- C10H9Br4N3Pt (P21/m): r²SCAN+rVV10 shifted to the HSE06 gap long-wavelength index of refraction 2.13, optical permittivity ε_opt 4.53, real part of the complex refractive index at 589 nm 2.40, long-wavelength Δn 0.322, optical anisotropy Δn (589 nm) 0.741, photon energy at which the direct absorption coefficient reaches 1 μm⁻¹ 2.08 eV
- La4InSbN (Cmcm): r²SCAN+rVV10 principal EFG component Vzz at the Sb site -7.31 ×10²¹ V/m², (Vxx − Vyy)/Vzz at the Sb site 0.46, Sb quadrupolar coupling magnitude 96.0 MHz, highest-frequency Sb NQR line 27.8 MHz, principal EFG component Vzz at the N site 3.78 ×10²¹ V/m², (Vxx − Vyy)/Vzz at the N site 0.03
- Mg(VO)₄(PO₄)₄ (P1): r²SCAN+U shifted to the HSE06 gap long-wavelength index of refraction 1.97, optical permittivity ε_opt 3.89, real part of the complex refractive index at 589 nm 1.98, long-wavelength Δn 0.143, optical anisotropy Δn (589 nm) 0.284, photon energy at which the direct absorption coefficient reaches 1 μm⁻¹ 2.02 eV
- V2CrFe (Fm-3m): vdW-DF lowest ω_opt(Γ) (< 0 if imaginary) 240.4 cm⁻¹
- Na₂Ti₂NbTe₅(021) (Pmm2): r²SCAN surface energy 0.43 J/m^2
- Ca₂Ga₂O₅ (Ima2), holes in the valence band: HSE06+SOC 900 K Seebeck coefficient when doped to 1e+18 carriers per cubic centimeter 695 μV K⁻¹, 900 K Seebeck coefficient when doped to 1e+19 carriers per cubic centimeter 497 μV K⁻¹, 900 K Seebeck coefficient when doped to 1e+20 carriers per cubic centimeter 299 μV K⁻¹, 900 K Seebeck coefficient when doped to 1e+21 carriers per cubic centimeter 109 μV K⁻¹
- Ba₃PdSn₂O₉ (P3̄m1): r²SCAN lattice vibrational free energy at 50 K 52 meV atom⁻¹, lattice vibrational free energy at 100 K 50 meV atom⁻¹, lattice vibrational free energy at 200 K 37 meV atom⁻¹, lattice vibrational free energy at 298 K 16 meV atom⁻¹, lattice vibrational free energy at 600 K -88 meV atom⁻¹, lattice vibrational free energy at 1000 K -284 meV atom⁻¹
- Ti₄FeNi (P4/mmm): r²SCAN lowest ω_opt(Γ) (< 0 if imaginary) 103.1 cm⁻¹